Calculated properties

Q: What does Stillinger-Weber (force field) give for HgZnSeTe (R3m, no. 160)?
A: The cell volume (hexagonal axes, 12 atoms) is 332.3 Å³ and the volume per atom is 27.69 Å³.

Q: What does MACE-MPA-0 (machine-learned potential) give for Th₂Fe₁₇ (R3̄m, no. 166)?
A: The unit cell volume (hexagonal axes) is 792.6 Å³, the number of formula units Z is 3 and the volume per atom is 13.91 Å³.

Q: What does rVV10 give for delafossite silver aluminate (R3̄m, no. 166)?
A: The volume of the conventional unit cell (hexagonal axes, Z = 3) is 137.8 Å³.

Q: What does PET-OMat-S (machine-learned potential) give for MgAl (C2/m, no. 12)?
A: The volume of the unit cell is 155.0 Å³ and the number of atoms in the cell is 8.

Task: estimate the PBE+U result for Gd₄ScRu₂₄ (I4̄3m, no. 217).
Answer: cell volume 918.7 Å³ and number of atoms in the cell 58

Q: What does PBEsol give for LiTaSe3 (R3c)?
A: The cell volume (hexagonal axes, 30 atoms) is 640.0 Å³.

Q: What does r2SCAN give for hexagonal Y₃Ge₅ (P6̄2c, no. 190)?
A: The cell volume (Z = 2) is 343.7 Å³.

Q: What does HSE06 give for Ag2ZnPbSe4 (I-4)?
A: The unit cell volume (Z = 2) is 438.1 Å³.

Task: estimate the HSE06 result for Ca₂BiAlO₆ (R3̄, no. 148).
Answer: conventional cell volume (hexagonal axes) 351.6 Å³ and number of formula units Z 3

Task: estimate the TM result for PoAl₂S₄ (I4/m, no. 87).
Answer: cell volume V (Z = 2) 319.3 Å³ and volume per atom 22.80 Å³

Q: What does vdW-DF3-opt2 give for InScAl₆N₈ (P3m1, no. 156)?
A: The cell volume V is 186.1 Å³ and the number of atoms in the cell is 16.

Q: What does r2SCAN give for B-type dysprosium oxide?
A: The unit cell volume is 411.0 Å³ and the number of formula units Z is 6.

Task: estimate the HSE06 result for CsKC₂ (Pnma, no. 62).
Answer: volume of the unit cell 441.8 Å³ and number of formula units Z 4

Q: What does r2SCAN give for Ga₄ScAlN₆ (Cm, no. 8)?
A: The unit-cell volume (Z = 2) is 280.5 Å³.

Q: What does RPBE give for Sb (Pm-3m)?
A: The volume of the unit cell (1 atom) is 30.55 Å³.

Task: estimate the PBEsol result for cesium uranate (I4/mmm, no. 139).
Answer: unit cell volume 283.4 Å³ and number of formula units Z 2